Computed values

| crystal | space group | method | remark | E − E(R-3m ordering) [meV per atom] |
|---|---|---|---|---|
| Hf3ZrC2 | C2/m | vdW-DF | doubtful: it includes the strain energy of another functional's geometry | 0.540 |